Simulation summary

compound & symmetry & functional & remark & result \\
\hline
Zr$_3$O (zirconium oxide) & R$\bar{3}$c, no. 167 & BEEF-vdW & - & unit-cell volume (hexagonal axes, 24 atoms) 436.3 Å³ \\
C$_{24}$H$_{20}$BNa & I$\bar{4}$2m, no. 121 & r2SCAN+rVV10 & - & volume of the conventional unit cell 915.4 Å³; number of atoms in the cell 92; volume per atom 9.950 Å³ \\
TcTe$_7$S$_4$O$_{27}$F & P1, no. 1 & r2SCAN+rVV10 & - & cell volume V (40 atoms) 566.4 Å³; volume per atom 14.16 Å³ \\
BSeF & R3m, no. 160 & r2SCAN+rVV10 & - & cell volume (hexagonal axes) 141.3 Å³; number of formula units Z 3 \\
CaAl2O4 & P21/m & r²SCAN & - & volume of the unit cell (14 atoms) 144.6 Å³ \\
GeH4 & I-43m & HSE06+D3 & doubtful: two programs disagree under rev-vdW-DF2 & volume of the conventional unit cell (Z = 2) 157.1 Å³ \\
In$_2$Ga$_2$PSb$_3$ & P3m1, no. 156 & PET-OMat-S (machine-learned potential) & - & unit cell volume (8 atoms) 247.7 Å³ \\
YInGaAlN$_4$ & Pm, no. 6 & PET-OMAD-S (machine-learned potential) & - & unit cell volume 107.7 Å³; number of formula units Z 1 \\
BaMgAsCl & P4/nmm, no. 129 & GGA-PBEsol & - & unit cell volume 213.0 Å³; number of formula units Z 2 \\
CaHg3 & P63/mmc & r2SCAN+rVV10 & - & unit cell volume (Z = 2) 190.5 Å³ \\
GeSiC & P3m1, no. 156 & GFN1-xTB (tight binding) & - & cell volume (6 atoms) 92.19 Å³ \\
TaGaP (tantalum gallium phosphide) & P$\bar{6}$2m, no. 189 & GGA-PBEsol & - & conventional cell volume (9 atoms) 138.1 Å³ \\
Rb2KTaO8 & I-42m & GGA-PBEsol & - & unit cell volume (Z = 2) 383.6 Å³ \\
Cu$_{17}$Mg$_7$O$_{24}$ (copper magnesium oxide) & Pmm2, no. 25 & r2SCAN+U & - & conventional cell volume 476.2 Å³; number of atoms in the cell 48; volume per atom 9.920 Å³ \\
Ba$_2$PbSb$_2$O$_8$ & R$\bar{3}$m, no. 166 & r²SCAN & - & unit cell volume (hexagonal axes, Z = 3) 668.1 Å³; volume per atom 17.13 Å³ \\
In & C2/m, no. 12 & RPBE & - & unit-cell volume 58.94 Å³; number of atoms in the cell 2 \\
Ag-Cu-Al compound AgCu$_5$Al$_6$ & Pmmm, no. 47 & GGA-PBE & - & unit cell volume (12 atoms) 170.4 Å³ \\
Zr-Cu-Al compound Zr$_2$CuAl$_5$ & I4/mmm, no. 139 & r²SCAN & - & unit cell volume 265.4 Å³; number of formula units Z 2; volume per atom 16.59 Å³ \\
GaAlAs$_2$ (gallium aluminum arsenide) & F$\bar{4}$3m, no. 216 & GGA-PBEsol & - & unit cell volume 1472 Å³; number of formula units Z 16 \\
Tl-1201 (TlSr2CuO5) & P4/mmm & r²SCAN & - & unit-cell volume 122.1 Å³; number of atoms in the cell 9; volume per atom 13.57 Å³ \\
Ta-Ru compound Ta$_2$Ru & P4/mmm, no. 123 & PET-OMAD-S (machine-learned potential) & - & unit cell volume (Z = 2) 97.05 Å³ \\
MnMo & Pm-3m & revTPSS & - & unit cell volume 26.00 Å³; number of atoms in the cell 2; volume per atom 13.00 Å³ \\
Ba2Ru2Cu4P5 & I4/mmm & r²SCAN & - & unit-cell volume (Z = 2) 475.8 Å³ \\
Sr8Zr7MoO24 & P-1 & r2SCAN0 & - & volume of the conventional unit cell (Z = 1) 542.0 Å³ \\
AgAuGa$_2$Se$_8$ (silver gold gallium selenide) & P$\bar{1}$, no. 2 & GGA-PBEsol & - & conventional cell volume 253.0 Å³; number of atoms in the cell 12 \\
Ti$_6$Ge$_2$Si & P$\bar{6}$2m, no. 189 & r²SCAN & - & cell volume (Z = 1) 144.5 Å³ \\
GeSiCSn & R3m, no. 160 & GGA-PBEsol & - & cell volume (hexagonal axes, 12 atoms) 220.6 Å³; volume per atom 18.38 Å³ \\
NaGe2VO6 & C2/c & r2SCAN+U & - & unit cell volume 463.2 Å³; number of atoms in the cell 40 \\
Na$_2$TlInBr$_4$ (sodium thallium indium bromide) & P2/m, no. 10 & r²SCAN & - & cell volume (8 atoms) 250.8 Å³; volume per atom 31.35 Å³ \\
Co-Fe compound CoFe$_8$ & I4/mmm, no. 139 & HSE & - & conventional cell volume (18 atoms) 177.9 Å³ \\
In4BAs4Sb & R3m & GGA-PBEsol & - & unit cell volume (hexagonal axes) 794.3 Å³; number of formula units Z 3 \\
Sr-Rh-Al compound Sr$_2$Rh$_2$Al$_3$ & C2/m, no. 12 & r²SCAN & - & conventional cell volume 305.5 Å³; number of formula units Z 2 \\